First-principles data

| formula | symmetry | theory | remark | result |
|---|---|---|---|---|
| CrRhCl6 | C2, #5 | r²SCAN+U+rVV10 | - | ΔE_hull 4 meV/atom; theoretical density 3.47 g/cm^3 |
| RbCuMnS2 | I-4m2, #119 | DFT-r2SCAN | - | ΔE_hull 0.0 meV/atom; cohesive energy per atom 3.80 eV/atom; theoretical density 4.15 g/cm^3 |
| CuV3O8 | P-1 | DFT-r2SCAN | - | ΔE_hull 27 meV/atom; cohesive energy per atom 5.61 eV/atom; theoretical density 3.79 g/cm^3 |
| TlYSiS4 | P2_1/m, #11 | r²SCAN+rVV10 | - | ΔE_hull 5 meV/atom; cohesive energy per atom 4.76 eV/atom; theoretical density 4.44 g/cm^3; ΔHf (incl. SOC) -1.336 eV/atom |
| Li6O(AsO4)Br | F-43m | DFT-r2SCAN | - | ΔE_hull 10 meV/atom; cohesive energy per atom 4.14 eV/atom; theoretical density 3.07 g/cm^3 |
| C14H10N2O6V | P-1, #2 | r²SCAN+rVV10 | - | ΔE_hull 185 meV/atom; cohesive energy per atom 5.44 eV/atom; theoretical density 1.77 g/cm^3 |
| Cs2Tm2US6 | C2/m, #12 | r²SCAN+rVV10 | 4f levels left out | ΔE_hull 0.0 meV/atom; theoretical density 5.13 g/cm^3; total magnetic moment μ_tot excluding 4f electrons 0.00 μB per formula unit; ΔHf (incl. SOC) -2.072 eV/atom |
| Cu2ZrF8 | I222, #23 | r²SCAN+U | - | ΔE_hull 37 meV/atom; theoretical density 4.53 g/cm^3 |
| YbAl2Cl8 | I4_1/acd, #142 | r²SCAN+rVV10 | - | ΔE_hull 28 meV/atom; cohesive energy per atom 3.91 eV/atom; theoretical density 2.76 g/cm^3; ΔHf (incl. SOC) -2.060 eV/atom |
| FeClO2 | P2/c, #13 | r²SCAN+U | - | ΔE_hull 222 meV/atom; theoretical density 4.09 g/cm^3 |
| CsK2BP2 | C2/c, #15 | r²SCAN+rVV10 | - | ΔE_hull 10 meV/atom; cohesive energy per atom 3.22 eV/atom; theoretical density 2.52 g/cm^3 |
| Fe9Al15O32 | C2 | r²SCAN+U | - | ΔE_hull 5 meV/atom; theoretical density 4.31 g/cm^3 |